First-principles data

r2SCAN predicts that Na5InS4 (P-421c) has a magnetic moment of 0.00 μB per formula unit. HSE06+D3 predicts that Mg2As2Te2S3 (P-3m1) has a magnetic moment of 0.00 μB/formula unit. r2SCAN predicts that ZnSb2 (P43212) has a magnetic moment per formula unit of 0.00 μB. r2SCAN predicts that Sc4TaN5 (C2/m) has a total magnetic moment per formula unit of 0.00 μB. r2SCAN gives LaAl (Cmcm) a net moment of 0.13 μB/formula unit. AM05 predicts that Co2NiAl2 (R3m) (remark: another spin order may be lower) has a magnetic moment of 1.99 μB per formula unit. r2SCAN predicts that Mn2VAl (Fm-3m) has a total magnetic moment per formula unit of 4.18 μB. PBEsol predicts that lead manganese tungstate (Pb2MnWO6) (P21/c) (remark: not the ground state) has a magnetic moment per formula unit of 4.99 μB. r2SCAN predicts that Tl2Si2S5 (I-4) has a net magnetic moment of 0.00 μB/formula unit. HSE06 gives MgCo2O3 (Cmmm) a net magnetic moment of 0.00 μB per formula unit. HISS predicts that B2 NiMn has a net moment of 5.0 μB/formula unit. HSE06 predicts that HgSnS (P21/m) has a net moment of 0.00 μB/formula unit. r2SCAN gives PdPtCu2 (Fm-3m) a total spin moment of 0.00 μB per formula unit. r2SCAN+rVV10 gives RbBeTiTe3 (P21/m) a magnetic moment of 1.00 μB/formula unit. r2SCAN predicts that ScAl2Si (P4/mmm) has a net moment of 0.00 μB/formula unit. HSE06 gives chalcopyrite zinc silicon phosphide a total spin moment of 0.00 μB/formula unit. r2SCAN+U predicts that Co2(PO4)(OH) (Cc) has a total magnetic moment per formula unit of 0.00 μB. r2SCAN+U gives NiFeAlO4 (Imma) a magnetic moment of 7.0 μB/formula unit. PBEsol predicts that V2Ni3Pd3 (Fmmm) (remark: another spin order may be lower) has a magnetic moment per formula unit of 2.23 μB. PBEsol predicts that MnCd3Se4 (P-42m) has a net moment of 0.00 μB/formula unit. r2SCAN+D4 predicts that Bi2Ge2Sb2Se3 (P-3m1) has a magnetic moment per formula unit of 0.00 μB. r2SCAN predicts that Ti5Cu4Pt (P4/mmm) (remark: another spin order may be lower) has a magnetic moment of 4.22 μB/formula unit. r2SCAN predicts that AlGeTe (R-3m) has a total magnetic moment per formula unit of 0.00 μB. r2SCAN+rVV10 gives AlSbSe2S (Pnma) a total spin moment per formula unit of 0.00 μB. r2SCAN predicts that FeMnB2 (Amm2) has a total magnetic moment per formula unit of 4.19 μB. r2SCAN predicts that Bi2CuO4 (P4/ncc) has a magnetic moment of 0.00 μB/formula unit. r2SCAN predicts that AcPd3 (P63/mmc) has a magnetic moment of 0.00 μB per formula unit. r2SCAN predicts that CuMnSe2 (Pna21) has a magnetic moment per formula unit of 4.0 μB. r2SCAN+U gives Li4FeCl6F (F-43m) a net moment of 0.00 μB per formula unit. r2SCAN+rVV10 gives Bi3W4P3S8 (P3) a net moment per formula unit of 0.00 μB. r2SCAN gives UNi2Ge2 (I4/mmm) a magnetic moment of 0.00 μB per formula unit. r2SCAN predicts that PdAg24Sn7 (Imm2) has a magnetic moment of 0.00 μB/formula unit.